With DFT-r2SCAN, we obtain for Sc4AsP2 in Cmcm an EFG V_zz (As) of 8.32 ×10²¹ V/m², an As-site field-gradient asymmetry parameter of 0.54, a magnitude of C_Q(As) of 62.6 MHz, a highest pure quadrupole resonance frequency of arsenic of 32.8 MHz, an EFG V_zz (P) of -0.70 ×10²¹ V/m² and a P-site field-gradient asymmetry parameter of 0.72.
With r2SCAN+U, we obtain for the nickel palladium aluminum fluoride NiPdAlF6 in C2/c an EFG V_zz (Ni) of 1.61 ×10²¹ V/m², a Ni-site field-gradient asymmetry parameter of 0.12, a magnitude of C_Q(Ni) of 6.31 MHz, a highest pure quadrupole resonance frequency of nickel of 3.16 MHz, an EFG V_zz (Al) of -1.17 ×10²¹ V/m² and an Al-site field-gradient asymmetry parameter of 0.31.
With DFT-r2SCAN, we obtain for the silver manganese tin sulfide Ag2MnSnS4 in I-42m an EFG V_zz (Ag) of -4.64 ×10²¹ V/m², an Ag-site field-gradient asymmetry parameter of 0.00, an EFG V_zz (Mn) of 2.31 ×10²¹ V/m², a Mn-site field-gradient asymmetry parameter of 0.01, a magnitude of C_Q(Mn) of 18.4 MHz and a highest pure quadrupole resonance frequency of manganese of 5.52 MHz.
With r2SCAN+rVV10, we obtain for LiRuCl6 in C2/m an EFG V_zz (Li) of 0.14 ×10²¹ V/m², a Li-site field-gradient asymmetry parameter of 0.12, a magnitude of C_Q(Li) of 0.135 MHz, a highest pure quadrupole resonance frequency of lithium of 0.068 MHz, an EFG V_zz (Ru) of -2.68 ×10²¹ V/m² and a Ru-site field-gradient asymmetry parameter of 0.41.
With r2SCAN+rVV10, we obtain for BaAu2SiTe4 in I-42m an EFG V_zz (Ba) of -0.08 ×10²¹ V/m², a Ba-site field-gradient asymmetry parameter of 0.00, a magnitude of C_Q(Ba) of 0.479 MHz, a highest pure quadrupole resonance frequency of barium of 0.240 MHz, an EFG V_zz (Si) of 0.90 ×10²¹ V/m² and a Si-site field-gradient asymmetry parameter of 0.00.
Calculations on EuCuCmTe3 in Cmcm with r2SCAN+rVV10 yield an EFG V_zz (Eu) of -6.18 ×10²¹ V/m², a Eu-site field-gradient asymmetry parameter of 0.26, a magnitude of C_Q(Eu) of 135 MHz, a highest pure quadrupole resonance frequency of europium of 39.9 MHz, an EFG V_zz (Cu) of -0.71 ×10²¹ V/m² and a Cu-site field-gradient asymmetry parameter of 1.
With DFT-r2SCAN, we obtain for HfGeSe in P4/nmm an EFG V_zz (Hf) of -6.44 ×10²¹ V/m², a Hf-site field-gradient asymmetry parameter of 0.00, a magnitude of C_Q(Hf) of 525 MHz, a highest pure quadrupole resonance frequency of hafnium of 113 MHz, an EFG V_zz (Ge) of -14.5 ×10²¹ V/m² and a Ge-site field-gradient asymmetry parameter of 0.00.
With DFT-r2SCAN, we obtain for intermetallic La3Pd4Al2 in C2/m an EFG V_zz (Al) of 2.49 ×10²¹ V/m², an Al-site field-gradient asymmetry parameter of 0.18, a magnitude of C_Q(Al) of 8.82 MHz and a highest pure quadrupole resonance frequency of aluminum of 2.63 MHz.
Calculations on the rubidium sodium osmium fluoride RbNaOsF6 in P312 with DFT-r2SCAN yield an EFG V_zz (Rb) of -3.24 ×10²¹ V/m², a Rb-site field-gradient asymmetry parameter of 0.01, a magnitude of C_Q(Rb) of 10.4 MHz, a highest pure quadrupole resonance frequency of rubidium of 5.22 MHz, an EFG V_zz (Na) of 0.83 ×10²¹ V/m² and a Na-site field-gradient asymmetry parameter of 0.04.
Calculations on intermetallic MgTi2Fe8Ga in R3m with DFT-r2SCAN yield an EFG V_zz (Mg) of 0.02 ×10²¹ V/m², an EFG V_zz (Ga) of -0.33 ×10²¹ V/m², a Ga-site field-gradient asymmetry parameter of 0.00, a magnitude of C_Q(Ga) of 1.36 MHz and a highest pure quadrupole resonance frequency of gallium of 0.681 MHz.
Calculations on NiPS in P2_1/c with DFT-r2SCAN yield an EFG V_zz (Ni) of -0.74 ×10²¹ V/m², a Ni-site field-gradient asymmetry parameter of 0.42, a magnitude of C_Q(Ni) of 2.91 MHz, a highest pure quadrupole resonance frequency of nickel of 1.50 MHz, an EFG V_zz (P) of 7.57 ×10²¹ V/m² and a P-site field-gradient asymmetry parameter of 0.41.
With r2SCAN+rVV10, we obtain for the lanthanum platinum telluride La2Pt2Te in I4/mmm an EFG V_zz (La) of -6.73 ×10²¹ V/m², a La-site field-gradient asymmetry parameter of 0.00, a magnitude of C_Q(La) of 33.5 MHz, a highest pure quadrupole resonance frequency of lanthanum of 7.19 MHz, an EFG V_zz (Te) of 4.00 ×10²¹ V/m² and a Te-site field-gradient asymmetry parameter of 0.00.
Calculations on the strontium magnesium cobalt oxide SrMg14CoO16 in Pmmm with r2SCAN+U yield an EFG V_zz (Sr) of -14.2 ×10²¹ V/m², a Sr-site field-gradient asymmetry parameter of 0.06, a magnitude of C_Q(Sr) of 104 MHz, a highest pure quadrupole resonance frequency of strontium of 17.4 MHz, an EFG V_zz (Co) of 10.0 ×10²¹ V/m² and a Co-site field-gradient asymmetry parameter of 0.88.
With r2SCAN+U, we obtain for Tl2CoNp3O12 in P-1 an EFG V_zz (Tl) of -9.36 ×10²¹ V/m², a Tl-site field-gradient asymmetry parameter of 0.78, an EFG V_zz (Co) of 5.47 ×10²¹ V/m², a Co-site field-gradient asymmetry parameter of 0.47, a magnitude of C_Q(Co) of 55.5 MHz and a highest pure quadrupole resonance frequency of cobalt of 11.6 MHz.
Calculations on Ba5In5Si in P-6m2 with DFT-r2SCAN yield an EFG V_zz (Si) of -0.80 ×10²¹ V/m² and a Si-site field-gradient asymmetry parameter of 0.00.
Calculations on intermetallic Y2Mg3Ga4 in Cmce with DFT-r2SCAN yield an EFG V_zz (Y) of 6.55 ×10²¹ V/m² and an Y-site field-gradient asymmetry parameter of 0.22.
With DFT-r2SCAN, we obtain for K3TiOF5 in Cm an EFG V_zz (Ti) of -6.89 ×10²¹ V/m², a Ti-site field-gradient asymmetry parameter of 0.05, a magnitude of C_Q(Ti) of 41.1 MHz, a highest pure quadrupole resonance frequency of titanium of 8.81 MHz, an EFG V_zz (O) of -2.68 ×10²¹ V/m² and an O-site field-gradient asymmetry parameter of 0.26.
With r2SCAN+rVV10, we obtain for the cesium lanthanum bismuth oxide Cs3LaBi2O6 in P-3m1 an EFG V_zz (La) of -2.04 ×10²¹ V/m², a La-site field-gradient asymmetry parameter of 0.00, a magnitude of C_Q(La) of 10.2 MHz, a highest pure quadrupole resonance frequency of lanthanum of 2.18 MHz, an EFG V_zz (Bi) of -49.7 ×10²¹ V/m² and a Bi-site field-gradient asymmetry parameter of 0.00.
With DFT-r2SCAN, we obtain for intermetallic YNi4ZnSn2 in R-3m an EFG V_zz (Y) of -1.76 ×10²¹ V/m², an Y-site field-gradient asymmetry parameter of 0.00, an EFG V_zz (Zn) of -0.71 ×10²¹ V/m², a Zn-site field-gradient asymmetry parameter of 0.00, a magnitude of C_Q(Zn) of 2.10 MHz and a highest pure quadrupole resonance frequency of zinc of 0.631 MHz.
Calculations on intermetallic LaY9In2 in P4/mmm with DFT-r2SCAN yield an EFG V_zz (La) of 4.53 ×10²¹ V/m², a La-site field-gradient asymmetry parameter of 0.00, a magnitude of C_Q(La) of 22.5 MHz, a highest pure quadrupole resonance frequency of lanthanum of 4.83 MHz, an EFG V_zz (In) of 1.53 ×10²¹ V/m² and an In-site field-gradient asymmetry parameter of 0.00.
With DFT-r2SCAN, we obtain for UNTe in P4/nmm an EFG V_zz (N) of -0.18 ×10²¹ V/m², a N-site field-gradient asymmetry parameter of 0.67, a magnitude of C_Q(N) of 0.087 MHz, a highest pure quadrupole resonance frequency of nitrogen of 0.079 MHz, an EFG V_zz (Te) of -1.80 ×10²¹ V/m² and a Te-site field-gradient asymmetry parameter of 0.77.
Calculations on the rubidium tantalum hydride Rb3TaH8 in C2/c with DFT-r2SCAN yield an EFG V_zz (Ta) of -38.4 ×10²¹ V/m², a Ta-site field-gradient asymmetry parameter of 0.04, a magnitude of C_Q(Ta) of 2943 MHz and a highest pure quadrupole resonance frequency of tantalum of 631 MHz.
With r2SCAN+rVV10, we obtain for Ba5In4Bi5 in P4nc an EFG V_zz (In) of 12.1 ×10²¹ V/m², an In-site field-gradient asymmetry parameter of 0.20, a magnitude of C_Q(In) of 225 MHz and a highest pure quadrupole resonance frequency of indium of 37.4 MHz.
With r2SCAN+rVV10, we obtain for C13H14MnNO3 in C2 an EFG V_zz (N) of -9.01 ×10²¹ V/m², a N-site field-gradient asymmetry parameter of 0.08, a magnitude of C_Q(N) of 4.45 MHz, a highest pure quadrupole resonance frequency of nitrogen of 3.43 MHz, an EFG V_zz (Mn) of 6.55 ×10²¹ V/m² and a Mn-site field-gradient asymmetry parameter of 0.25.
With DFT-r2SCAN, we obtain for La2Pt3GaAl4 in P-4m2 an EFG V_zz (La) of 7.43 ×10²¹ V/m², a La-site field-gradient asymmetry parameter of 0.52, a magnitude of C_Q(La) of 37.0 MHz, a highest pure quadrupole resonance frequency of lanthanum of 7.71 MHz, an EFG V_zz (Ga) of -8.97 ×10²¹ V/m² and a Ga-site field-gradient asymmetry parameter of 0.00.
Calculations on intermetallic Y5MgGa4 in P4/mmm with DFT-r2SCAN yield an EFG V_zz (Mg) of 1.04 ×10²¹ V/m², a Mg-site field-gradient asymmetry parameter of 0.00, a magnitude of C_Q(Mg) of 5.02 MHz and a highest pure quadrupole resonance frequency of magnesium of 1.51 MHz.
Calculations on P3Te2O12 in R-3 with DFT-r2SCAN yield an EFG V_zz (P) of -3.29 ×10²¹ V/m² and a P-site field-gradient asymmetry parameter of 0.50.
Calculations on La3Ru2Sn7 in Cmmm with DFT-r2SCAN yield an EFG V_zz (Ru) of -2.29 ×10²¹ V/m², a Ru-site field-gradient asymmetry parameter of 0.17, a magnitude of C_Q(Ru) of 25.5 MHz and a highest pure quadrupole resonance frequency of ruthenium of 7.59 MHz.
Calculations on BiIn2TeO8 in Cmmm with DFT-r2SCAN yield an EFG V_zz (Bi) of -43.5 ×10²¹ V/m², a Bi-site field-gradient asymmetry parameter of 0.84, a magnitude of C_Q(Bi) of 444 MHz, a highest pure quadrupole resonance frequency of bismuth of 69.5 MHz, an EFG V_zz (In) of -6.56 ×10²¹ V/m² and an In-site field-gradient asymmetry parameter of 0.19.
With r2SCAN+rVV10, we obtain for C12H14N10O in P-1 an EFG V_zz (O) of -14.1 ×10²¹ V/m², an O-site field-gradient asymmetry parameter of 0.87, a magnitude of C_Q(O) of 8.71 MHz and a highest pure quadrupole resonance frequency of oxygen of 2.35 MHz.
With DFT-r2SCAN, we obtain for Ag3AsS3 in C2/c an EFG V_zz (As) of -17.6 ×10²¹ V/m², an As-site field-gradient asymmetry parameter of 0.07, a magnitude of C_Q(As) of 132 MHz and a highest pure quadrupole resonance frequency of arsenic of 66.2 MHz.
With DFT-r2SCAN, we obtain for intermetallic Zr2RhPd in Amm2 an EFG V_zz (Rh) of 4.81 ×10²¹ V/m², a Rh-site field-gradient asymmetry parameter of 0.69, an EFG V_zz (Pd) of 7.81 ×10²¹ V/m², a Pd-site field-gradient asymmetry parameter of 0.09, a magnitude of C_Q(Pd) of 125 MHz and a highest pure quadrupole resonance frequency of palladium of 37.3 MHz.